## Ag1 O2 Sr1 in Cmmm
r2SCAN results
cell volume: 244.8 Å³
number of formula units Z: 4

## Cl6 Ge1 K2 in I4/m
MACE-MPA-0 (machine-learned potential) results
cell volume (Z = 2): 517.0 Å³

## N2 Nb1 V1 in P3m1
MACE-MPA-0 (machine-learned potential) results
remark: doubtful: it relaxed to a cell whose proportions differ from the given one's by over 8%
cell volume (Z = 1): 47.46 Å³

## B1 N1 in F-43m
PET-OMat-S (machine-learned potential) results
cell volume (8 atoms): 47.55 Å³

## Ge2 Lu1 Mn1 Ni1 in I-4m2
PBEsol results
cell volume (Z = 2): 153.7 Å³

## B2 Pt5 in C2/c
r2SCAN results
cell volume (Z = 4): 362.9 Å³

## Al1 Mg3 N3 in P4/mmm
PBEsol results
cell volume: 82.62 Å³
number of atoms in the cell: 7
volume per atom: 11.80 Å³

## hexagonal perovskite Ba5Nb4O15
r2SCAN results
cell volume (24 atoms): 345.6 Å³

## Mg1 O3 Zn2 in Pmm2
SevenNet-l3i5 (machine-learned potential) results
cell volume: 148.1 Å³
number of formula units Z: 2

## Br5 Cl12 Cs2 in C2/m
r2SCAN+rVV10 results
cell volume (38 atoms): 1192 Å³
volume per atom: 31.37 Å³

## Al2 Ta1 Ti2 W3 in C2
PET-OMat-S (machine-learned potential) results
cell volume: 259.0 Å³
number of formula units Z: 2

## HfCr2N in Cmmm
PBEsol results
cell volume (Z = 2): 96.17 Å³
volume per atom: 12.02 Å³

## Bi3 S1 Se2 in P-3m1
PBEsol results
cell volume: 156.1 Å³
number of formula units Z: 1

## B1 F6 Ni1 in R-3m
r2SCAN+U results
cell volume (hexagonal axes, Z = 6): 496.3 Å³

## Ag1 Au1 Na2 Se2 in P-6m2
PBEsol results
cell volume: 134.1 Å³
number of atoms in the cell: 6

## Hf3 Si1 in I-4
PBEsol results
cell volume (Z = 8): 618.5 Å³